HSE06+BSE run on Cs2SiH6 [Fm-3m] finished: electron–hole binding energy of the lowest direct excitonic state = 0.729 eV, refractive index at 589 nm including excitonic effects = 1.894
r2SCAN run on Y2ScPdO [P4/mmm, No. 123] finished: zz component of the O electric-field-gradient tensor in its principal axis system = -1.97 ×10²¹ V/m², η of the EFG at O = 0.00, size of the O NMR quadrupolar coupling CQ = 1.22 MHz, highest NQR transition frequency for O = 0.365 MHz
GW (G0W0 from r²SCAN) run on AlSiS [R-3m, No. 166] finished: theoretical energy gap = 1.82 eV
r²SCAN + spin-orbit coupling run on Li3WO4 [P-1, No. 2] finished: VB spin splitting = 0.00 meV, α (VB spin splitting) = 0.00 eV Å, energy separation of the spin-split conduction bands = 0.00 meV, k-linear conduction-band spin-splitting coefficient = 0.00 eV Å
r²SCAN+U run on Cs2TlMo3F12 [C2/m, No. 12] finished: average Bader charge of Cs = 0.94 e, average Bader charge of Tl = 0.89 e, average Bader charge of Mo = 2.18 e, average Bader charge of F = -0.78 e
r²SCAN+U run on 3R-CuFeO2 finished: CBM effective mass = 1.80 m_0
DD-RSH-CAM run on La3YO6 [Ia-3, No. 206], O vacancy (remark: further charges may be stable) finished: (2+/1+) charge transition level above the VBM = 3.82 eV, (2+/1+) charge transition level below the CBM = 2.05 eV, (1+/0) charge transition level above the VBM = 4.90 eV, (1+/0) charge transition level below the CBM = 0.97 eV
r²SCAN+U+rVV10 run on CrF5 [Pbcm] finished: Pugh's ratio B/G = 1.63, longitudinal sound velocity = 3.20 km/s, transverse elastic wave velocity vt = 1.86 km/s, vm = 2.06 km/s, Debye characteristic temperature = 262 K, lower limit of lattice thermal conductivity = 0.70 W m⁻¹ K⁻¹